At the GGA-PBEsol level, Nb2AuC [#166] shows a conventional cell volume (hexagonal axes, 12 atoms) of 176.0 Å³ and a volume per atom of 14.67 Å³.